DFT results

Formula	Space group	Functional	Result
Au6Zn2Cu	P-1	r²SCAN	conventional cell volume 144.5 Å³; number of formula units Z 1
TiWN2	P4/mmm	r²SCAN	unit cell volume 39.16 Å³; number of atoms in the cell 4
ZrSe2 (zirconium diselenide)	R3m	rVV10	unit cell volume (hexagonal axes, 9 atoms) 233.6 Å³
Sr2RuAlSe6	Fm-3m	OFR2	unit cell volume (Z = 4) 960.3 Å³; volume per atom 24.01 Å³